Computed values

Compound, Functional, Remark, Result
orthorhombic Mo2C(101)/orthorhombic BaH2(001) stack, r²SCAN+rVV10, this method failed a lab check: work of separation, work of separation 2.06 J/m²
"cubic Al(100)/cubic Rb2Se(111) stack, fit 2", r²SCAN+rVV10, this method failed a lab check: work of separation, work of separation 0.254 J/m²
"cubic RbF(100)/tetragonal PbTiO3(100) stack, fit 2", r²SCAN+rVV10, -, work of separation 1.42 J/m²; shortest distance across 2.03 Å; interface dipole -2.64 eV
cubic CuI(100)/orthorhombic BaZnOS(010) stack, r²SCAN+rVV10, -, work of separation 0.379 J/m²; shortest distance across 2.22 Å; interface dipole 1.27 eV
cubic Cs(111)/cubic Cu(111) stack, r²SCAN+rVV10, -, work of separation 1.06 J/m²; shortest distance across 3.16 Å; contact potential -2.93 eV
Pd(111) bonded to KMgF3(110), r²SCAN+rVV10, this method failed a lab check: a work of adhesion's change between two substrates, work of separation 0.570 J/m²; work of adhesion (at most twice the metal's surface energy) 0.568 J/m²; contact angle 134 degrees
trigonal MgAl2C2(0001)/cubic ZnGa2O4(111) stack, r²SCAN+rVV10, -, work of separation 2.23 J/m²; shortest distance across 1.90 Å; interface dipole 0.905 eV
I4/mcm W5Si3(100) on 4H SiC(10-10), r²SCAN+rVV10, this method failed a lab check: work of separation, work of separation 2.59 J/m²
hexagonal NdGa2(10-12)/cubic SrZrO3(100) stack, r²SCAN+rVV10, this method failed a lab check: work of separation, work of separation 2.00 J/m²
tetragonal WB(001)/tetragonal MoB(001) stack, r²SCAN+rVV10, -, work of separation 6.12 J/m²; shortest distance across 1.86 Å; contact potential -0.0180 eV
R-3 BaSnF6(11-20) on P63/mmc MoTe2(0001), r²SCAN+rVV10, -, work of separation 0.247 J/m²; shortest distance across 3.13 Å; interface dipole 0.152 eV
tetragonal WSi2(001)/cubic LaNi2(100) stack, r²SCAN+rVV10, -, work of separation 3.95 J/m²; shortest distance across 2.20 Å; contact potential 1.77 eV
cubic CaS(100)/cubic PtP2(100) stack, r²SCAN+rVV10, -, work of separation 0.800 J/m²; shortest distance across 2.83 Å; interface dipole -1.16 eV
hexagonal YCuO2(10-10)/hexagonal InN(10-10) stack, r²SCAN+rVV10, -, work of separation 1.33 J/m²; shortest distance across 2.40 Å; interface dipole 0.13 eV
Pm-3m Ni3Si(111) on P63/mmc Ti3Al(0001), r²SCAN+rVV10, -, work of separation 4.82 J/m²; shortest distance across 2.35 Å; contact potential 0.75 eV
"F-43m InAs(110) on P-4m2 CdZnTe2(100) [zincblende (110)], fit 2", r²SCAN+rVV10, -, work of separation 1.04 J/m²; shortest distance across 2.44 Å; interface dipole -0.11 eV